First-principles data

Task: estimate the r2SCAN+rVV10 result for melt-quenched amorphous Al–Si–O–N (38 at.% Al, 4.2 at.% Si, 42.1 at.% O and 15.6 at.% N) (remark: a learned potential made the glass).
Answer: Cahill-Pohl minimum thermal conductivity at 300 K 1.5 W/(m K), Cahill-Pohl minimum thermal conductivity at high temperature 2.0 W/(m K), longitudinal speed of sound 8.43 km/s and transverse speed of sound 4.76 km/s

Q: What does r2SCAN+rVV10 give for amorphous Sb27Ge8Se57Te8 (remark: a learned potential made the glass; its conductivities tend to be high)?
A: The Cahill-Pohl minimum thermal conductivity at 300 K is 0.25 W/(m K), the Cahill-Pohl minimum thermal conductivity at high temperature is 0.26 W/(m K), the longitudinal speed of sound is 2.21 km/s and the transverse speed of sound is 1.19 km/s.

Q: What does r2SCAN+rVV10 give for melt-quenched amorphous Si–Zr–Mg–O–N (20.8 at.% Si, 8 at.% Zr, 7.6 at.% Mg, 60.4 at.% O and 3.2 at.% N) (remark: a learned potential made the glass)?
A: The Cahill-Pohl minimum thermal conductivity at 300 K is 1.1 W/(m K), the Cahill-Pohl minimum thermal conductivity at high temperature is 1.3 W/(m K), the longitudinal speed of sound is 5.99 km/s and the transverse speed of sound is 3.40 km/s.

Task: estimate the r2SCAN+rVV10 result for melt-quenched amorphous SiCN:H (22 at.% Si, 46 at.% C, 14 at.% N and 18 at.% H, mass density 2.382 g cm⁻³) (remark: a learned potential made the glass).
Answer: Cahill-Pohl minimum thermal conductivity at 300 K 1.7 W/(m K), Cahill-Pohl minimum thermal conductivity at high temperature 2.6 W/(m K), longitudinal speed of sound 9.78 km/s and transverse speed of sound 5.70 km/s

Q: What does r2SCAN+rVV10 give for melt-quenched amorphous Si–Ca–Y–O–N (27.5 at.% Si, 6.5 at.% Ca, 4.2 at.% Y, 49.4 at.% O and 12.3 at.% N) (remark: a learned potential made the glass)?
A: The Cahill-Pohl minimum thermal conductivity at 300 K is 1.1 W/(m K), the Cahill-Pohl minimum thermal conductivity at high temperature is 1.4 W/(m K), the longitudinal speed of sound is 6.43 km/s and the transverse speed of sound is 3.64 km/s.